Compound  Space group  Theory  Result  expt.
K2Fe4O7  P-31m  r2SCAN meta-GGA  calculated Eg (direct) 1.48 eV  optical gap = 1.44 eV (hexagonal, powder, from absorption edge at 858 nm, UV-visible diffuse reflectance)
tetragonal NdRhIn5  P4/mmm  r2SCAN meta-GGA  volume per atom 23.5 Å³ per atom  -
Ni2ScSbO6  R3  spin-polarised G0W0 from r2SCAN (with PBE+U's spin-orbit coupling added)  CBM exchange splitting Δex (G₀W₀/r²SCAN + SOC) 0.00 eV; G0W0 quasiparticle band gap including spin-orbit coupling (r2SCAN starting point) 3.92 eV; position of the lowest empty d state relative to the CBM from r²SCAN-based G₀W₀ with spin-orbit coupling 0.56 eV  -
monoclinic sodium aluminum hexahydride  P2_1/c  r2SCAN+rVV10  ρ 1.53 g/cm³; energy relative to competing phases -12 meV per atom; atomization energy per atom 2.39 eV/atom  density = 1.455 g/cm³